{"formula": "MnSnGeO₆", "sg": "P4₂nm", "xc": "r2SCAN+U", "average phonon frequency of the Mn atoms [1/cm]": 342, "average phonon frequency of the Sn atoms [1/cm]": 217, "average phonon frequency of the Ge atoms [1/cm]": 268, "average phonon frequency of the O atoms [1/cm]": 494}
{"formula": "KH2PO4", "sg": "Fdd2", "xc": "r²SCAN", "average phonon frequency of the K atoms [1/cm]": 122, "average phonon frequency of the H atoms [1/cm]": 1550, "average phonon frequency of the P atoms [1/cm]": 623, "average phonon frequency of the O atoms [1/cm]": 498}
{"formula": "dolomite-type SrSn(BO3)2", "sg": "R-3", "xc": "r²SCAN", "average phonon frequency of the Sr atoms [1/cm]": 131, "average phonon frequency of the Sn atoms [1/cm]": 212, "average phonon frequency of the B atoms [1/cm]": 902, "average phonon frequency of the O atoms [1/cm]": 504}
{"formula": "CsCl-type YbRh", "xc": "r²SCAN", "average phonon frequency of the Yb atoms [1/cm]": 101, "average phonon frequency of the Rh atoms [1/cm]": 115}